LiBiCdF$_6$ (space group P-31c)
functional: r²SCAN
unit cell volume: 254.0 Å³
number of formula units Z: 2

Ag$_2$GaBO$_4$ (space group I-4)
functional: HSE
unit-cell volume: 180.9 Å³
number of formula units Z: 2

Zr$_3$Cu$_2$ (space group I4/mmm)
functional: rVV10
volume of the unit cell (Z = 2): 189.6 Å³
volume per atom: 18.96 Å³

TaMo (space group Fd-3m)
functional: r²SCAN
volume of the unit cell: 266.4 Å³
number of formula units Z: 8

rock-salt MnO (space group Fm-3m)
functional: AM05
cell volume V (8 atoms): 83.36 Å³
volume per atom: 10.42 Å³

MgHgCd$_2$Te$_4$ (space group R3m)
functional: HSE
volume of the unit cell (hexagonal axes): 838.7 Å³
number of formula units Z: 3
volume per atom: 34.94 Å³

CsCl-type RhMn
functional: rSCAN
cell volume V (2 atoms): 27.61 Å³
volume per atom: 13.81 Å³

Cr$_3$O$_8$ (space group P-3)
functional: r²SCAN
volume of the conventional unit cell: 152.8 Å³
number of atoms in the cell: 11
volume per atom: 13.89 Å³

GeSi$_2$N$_4$ (space group I-42d)
functional: GGA-PBE
volume of the unit cell: 290.0 Å³
number of formula units Z: 4

YLu3Si4 (space group Cm)
functional: r²SCAN
unit cell volume (Z = 2): 325.0 Å³

Ni$_2$SbTe$_2$ (space group P-3m1)
functional: r2SCAN+rVV10
unit cell volume (Z = 1): 107.7 Å³
volume per atom: 21.54 Å³

ScRu$_2$Sn (space group Fm-3m)
functional: r²SCAN
unit cell volume: 259.8 Å³
number of atoms in the cell: 16

Eu2Cu6P5 (space group I4/mmm)
functional: r²SCAN
unit cell volume: 398.1 Å³
number of formula units Z: 2

Ga$_2$AlN$_2$As (space group P3m1)
functional: GGA-PBEsol
conventional cell volume (Z = 1): 85.26 Å³
volume per atom: 14.21 Å³

Ga3AlN4 (space group R-3m)
functional: GGA-PBEsol
unit-cell volume (hexagonal axes): 219.4 Å³
number of atoms in the cell: 24

Au$_2$Ag (space group Immm)
functional: PET-OMat-S (machine-learned potential)
unit cell volume: 107.3 Å³
number of atoms in the cell: 6